DFT results

CaY3Mg2 (P4/mmm) was studied in r2SCAN, where its slope of ln(magnetic moment) vs. ln(volume) equals -0.40 and its bulk modulus (K) equals 34.9 GPa.